First-principles data

r²SCAN + spin-orbit coupling predicts that mobile holes (h⁺) in monoclinic BaYF<sub>5</sub> in C2/c, no. 15 (remark: The holes are so heavy that they may hop rather than move in bands, which the calculation assumes) has a maximum power factor per unit relaxation time (PF/τ) at 300 K of 7.5 ×10¹⁰ W/(m K² s), a maximum power factor per unit relaxation time (PF/τ) at 600 K of 9.9 ×10¹⁰ W/(m K² s) and a maximum power factor per unit relaxation time (PF/τ) at 900 K of 9.8 ×10¹⁰ W/(m K² s). r²SCAN + spin-orbit coupling gives electron transport in monoclinic As<sub>2</sub>P in C2/m, no. 12 (remark: The undoped crystal's own electrons and holes change the coefficient by 10 μV/K or more up to 10¹⁸ per cm³ at 900 K, and the second set's often at heavier doping and lower temperature too. Those values hang on the gap, and on giving electrons and holes the same relaxation time. r2SCAN usually makes a gap too narrow. HSE06 gives these bands a gap of 1.47 eV) a maximum power factor per unit relaxation time (PF/τ) at 300 K of 17 ×10¹⁰ W/(m K² s), a maximum power factor per unit relaxation time (PF/τ) at 600 K of 44 ×10¹⁰ W/(m K² s) and a maximum power factor per unit relaxation time (PF/τ) at 900 K of 76 ×10¹⁰ W/(m K² s). HSE06 + spin-orbit coupling predicts that electrons in PtAsP in P213 has a maximum power factor per unit relaxation time (PF/τ) for Seebeck magnitudes ≥ 100 μV/K at 300 K of 6.4 ×10¹⁰ W/(m K² s). HSE06 + spin-orbit coupling predicts that electron transport in monoclinic Ba<sub>6</sub>Ge<sub>2</sub>NF in P2<sub>1</sub>/c, no. 14 has a maximum power factor per unit relaxation time (PF/τ) for Seebeck magnitudes ≥ 100 μV/K at 300 K of 3.2 ×10¹⁰ W/(m K² s) and a maximum power factor per unit relaxation time (PF/τ) for Seebeck magnitudes ≥ 100 μV/K at 600 K of 14 ×10¹⁰ W/(m K² s). HSE06 + spin-orbit coupling predicts that mobile holes (h⁺) in cubic ordered In<sub>0.875</sub>Al<sub>0.125</sub>As in F-43m, no. 216 has a maximum power factor per unit relaxation time (PF/τ) at 300 K of 7.2 ×10¹⁰ W/(m K² s), a maximum power factor per unit relaxation time (PF/τ) at 600 K of 25 ×10¹⁰ W/(m K² s) and a maximum power factor per unit relaxation time (PF/τ) at 900 K of 45 ×10¹⁰ W/(m K² s). r²SCAN + spin-orbit coupling predicts that mobile holes (h⁺) in tetragonal SrV<sub>2</sub>F<sub>12</sub> in P-4m2, no. 115 (remark: The holes are so heavy that they may hop rather than move in bands, which the calculation assumes) has a maximum power factor per unit relaxation time (PF/τ) at 300 K of 3.0 ×10¹⁰ W/(m K² s), a maximum power factor per unit relaxation time (PF/τ) at 600 K of 4.7 ×10¹⁰ W/(m K² s) and a maximum power factor per unit relaxation time (PF/τ) at 900 K of 7.6 ×10¹⁰ W/(m K² s). r²SCAN + spin-orbit coupling predicts that mobile holes (h⁺) in hexagonal Hf<sub>2</sub>N<sub>2</sub>Se in P6<sub>3</sub>/mmc, no. 194 (remark: The undoped crystal's own electrons and holes change the coefficient by 10 μV/K or more up to 10¹⁸ per cm³ at 900 K, and the second set's often at heavier doping and lower temperature too. Those values hang on the gap, and on giving electrons and holes the same relaxation time. r2SCAN usually makes a gap too narrow) has a maximum power factor per unit relaxation time (PF/τ) at 300 K of 4.7 ×10¹⁰ W/(m K² s), a maximum power factor per unit relaxation time (PF/τ) at 600 K of 14 ×10¹⁰ W/(m K² s) and a maximum power factor per unit relaxation time (PF/τ) at 900 K of 26 ×10¹⁰ W/(m K² s). HSE06 + spin-orbit coupling gives mobile holes (h⁺) in orthorhombic RhAsS in Pca2<sub>1</sub>, no. 29 a maximum power factor per unit relaxation time (PF/τ) at 300 K of 27 ×10¹⁰ W/(m K² s), a maximum power factor per unit relaxation time (PF/τ) at 600 K of 61 ×10¹⁰ W/(m K² s) and a maximum power factor per unit relaxation time (PF/τ) at 900 K of 94 ×10¹⁰ W/(m K² s).